r2SCAN+rVV10 predicts that triclinic C₁₇H₁₂N₂ (P-1) has a Bader partial charge averaged over C sites of 0.12 e, a Bader partial charge averaged over H sites of 0.05 e and a Bader partial charge averaged over N sites of -1.27 e.
HSE06 gives CaHPO4 (P1) a calculated E_g of 7.4 eV.
LDA gives trigonal vanadium molybdenum oxide (VMo₂O₈) (P-3m1) (remark: doubtful: it includes the strain energy of another functional's geometry) a formation energy from the elements of -2.3 eV per atom.
r2SCAN+U gives tetragonal magnesium zinc vanadium oxide (Mg₃₀ZnVO₃₂) (P4/mmm) a distance between the nearest magnesium and oxygen atoms of 2.07 Å, a distance between the nearest zinc and oxygen atoms of 2.08 Å and a distance between the nearest vanadium and oxygen atoms of 2.13 Å.
r2SCAN predicts that a (101)-oriented surface of tetragonal barium lanthanum iron sulfide (BaLa₂FeS₅) (I4/mcm) (top layer half a plane of S, then La) has a surface relaxation Δz of the outer S atoms (relative to the slab center, outward positive) of -0.22 Å.
r2SCAN+rVV10 with HSE06 band edges predicts that Sb vacancy in BiSb7Te12 (C2/m) (site 8j at 0.15 0.38 0.19, in the growth that favours it most) has a formation energy with the Fermi level at midgap of -0.06 eV.
r2SCAN gives tetragonal intermetallic Fe₂Pd₅Cu (I4/mmm) a cell volume per atom of 14 Å³ per atom.
r2SCAN gives rhombohedral intermetallic PdAu₂In₂ (R-3m) a calculated E_gap with SO coupling of 0.00 eV.
r2SCAN gives tetragonal intermetallic Ni₃AuGa₂ (P4/mmm) a ratio of absorption cross-section to particle volume for a small sphere suspended in water at wavelengths of 400 to 700 nm of 26 μm²/μm³ and a ratio of absorption cross-section to particle volume for a small sphere suspended in water at wavelengths of 700 to 1350 nm of 5.1 μm²/μm³.
HSE06 gives S_Si in monoclinic Ge1 S3 Si1 (P2₁/c) (remark: further charges may be stable) a charge-state transition level (2-/3-) referenced to the VBM of 2.64 eV and a charge-state transition level (2-/3-) under the CBM of 0.26 eV.
r2SCAN predicts that rhombohedral rhodium iridium boride (Rh₃IrB₃) (R-3) has a shortest B–B bond length of 1.94 Å, a distance between the nearest rhodium and boron atoms of 2.08 Å and a distance between the nearest iridium and boron atoms of 2.16 Å.
r2SCAN with HSE06's shift predicts that amorphous Ge21Sn9Se65Te5 (remark: a learned potential made the glass; this method failed a lab check: Tauc gap, between like materials) has a calculated Tauc-plot optical bandgap of 1.324 eV.
PBEsol gives Ca3PCl3 (Cmmm) a lowest zone-center optical phonon frequency (negative if imaginary) of 70.19 cm⁻¹, an average electronic part of the relative permittivity of 4.627 and a static refractive index n(0) averaged over directions of 2.151.
PET-OMat-S (machine-learned potential) predicts that CsCl-type CoAl (remark: without LO-TO splitting) has a highest Γ-point phonon frequency of 326 cm⁻¹.
r2SCAN + SOC predicts that RbNaTe5 (Cm) has a spin-orbit-induced spin splitting in the valence band of 5 meV, a valence-band spin-splitting strength α_v of 0.34 eV Å, a spin splitting of the conduction band of 38 meV and a coefficient α of the linear-in-k spin splitting in the conduction band of 0.35 eV Å.
r2SCAN+rVV10 and r2SCAN gives rhombohedral thallium neodymium sulfide (TlNdS₂) (R-3m) a wavenumber of the most intense infrared band of 171 cm⁻¹, an infrared intensity I_IR of the strongest IR-active phonon of 1384 km/mol, a sum of IR intensities of 2043 km/mol and a maximum polar-mode LO frequency ω_LO of 279 cm⁻¹.